Simulation summary

When Pd2AgAs (space group Cmcm) is calculated with DFT-r2SCAN, the resistivity times mean free path along worst axis is 19.5 ×10⁻¹⁶ Ω m². We ran r²SCAN+rVV10 on Ba2Pd5Sb4 (space group Fmmm) and found that its resistivity times mean free path along worst axis is 32.5 ×10⁻¹⁶ Ω m². When SrCu9Si4 (space group I4/mcm) is calculated with DFT-r2SCAN, the resistivity times mean free path along worst axis is 51.2 ×10⁻¹⁶ Ω m². When ZrBi2 (space group Pnnm) is calculated with r²SCAN+rVV10, the resistivity times mean free path along worst axis is 131 ×10⁻¹⁶ Ω m².